DFT results

With DFT-r2SCAN, we obtain for YPtAsO [P4/nmm] a L* (CIELAB colour) of 52, an a* of 1, a CIELAB yellow-blue coordinate b* of -21 and a chroma in the CIE L*a*b* colour space of 21.
With DFT-r2SCAN, we obtain for Ag6Al [C2/m] a L* (CIELAB colour) of 94, an a* of -2, a CIELAB yellow-blue coordinate b* of 19 and a chroma in the CIE L*a*b* colour space of 19.
Calculations on Cs2TlF6 [Fm-3m] with DFT-r2SCAN yield a L* (CIELAB colour) of 61, an a* of -36, a CIELAB yellow-blue coordinate b* of 4 and a chroma in the CIE L*a*b* colour space of 36.
Calculations on LiBaTl4 [Cmcm] with DFT-r2SCAN yield a L* (CIELAB colour) of 88, an a* of 1, a CIELAB yellow-blue coordinate b* of 2 and a chroma in the CIE L*a*b* colour space of 2.
Calculations on VW14Mo [Cmmm] with DFT-r2SCAN yield a L* (CIELAB colour) of 79, an a* of 0.00, a CIELAB yellow-blue coordinate b* of 3 and a chroma in the CIE L*a*b* colour space of 3.
With DFT-r2SCAN, we obtain for Heusler Co2ZrAl a L* (CIELAB colour) of 73, an a* of 0.00, a CIELAB yellow-blue coordinate b* of -4 and a chroma in the CIE L*a*b* colour space of 4.
With DFT-r2SCAN, we obtain for MgAu10 [C2/m] a L* (CIELAB colour) of 86, an a* of 9, a CIELAB yellow-blue coordinate b* of 26 and a chroma in the CIE L*a*b* colour space of 27.
Calculations on Ni9CuAl2 [P4/mmm] with DFT-r2SCAN yield a L* (CIELAB colour) of 84, an a* of -1, a CIELAB yellow-blue coordinate b* of 1 and a chroma in the CIE L*a*b* colour space of 1.
Calculations on Ti2V3Si4 [P2_1/c] with DFT-r2SCAN yield a L* (CIELAB colour) of 75, an a* of 1, a CIELAB yellow-blue coordinate b* of 4 and a chroma in the CIE L*a*b* colour space of 4.
With DFT-r2SCAN, we obtain for La3Pd5Si [Imma] a L* (CIELAB colour) of 76, an a* of -1, a CIELAB yellow-blue coordinate b* of 4 and a chroma in the CIE L*a*b* colour space of 5.
With DFT-r2SCAN, we obtain for Ca2Rh2Sb [C2/c] a L* (CIELAB colour) of 77, an a* of 1, a CIELAB yellow-blue coordinate b* of 2 and a chroma in the CIE L*a*b* colour space of 2.
With r2SCAN+rVV10, we obtain for bismuth antimonide (BiSb) [R-3m] a L* (CIELAB colour) of 90, an a* of -3, a CIELAB yellow-blue coordinate b* of -3 and a chroma in the CIE L*a*b* colour space of 4.
With DFT-r2SCAN, we obtain for Ba2Au3Ga [Pmm2] a L* (CIELAB colour) of 73, an a* of 4, a CIELAB yellow-blue coordinate b* of -1 and a chroma in the CIE L*a*b* colour space of 4.
Calculations on Zr2GaSi [P2_1/m] with DFT-r2SCAN yield a L* (CIELAB colour) of 75, an a* of -1, a CIELAB yellow-blue coordinate b* of 2 and a chroma in the CIE L*a*b* colour space of 2.
Calculations on BaScAs [P4/nmm] with r2SCAN+rVV10 yield a L* (CIELAB colour) of 58, an a* of -1, a CIELAB yellow-blue coordinate b* of 2 and a chroma in the CIE L*a*b* colour space of 2.
With DFT-r2SCAN, we obtain for HfPtAg [P4/nmm] a L* (CIELAB colour) of 72, an a* of -2, a CIELAB yellow-blue coordinate b* of -4 and a chroma in the CIE L*a*b* colour space of 5.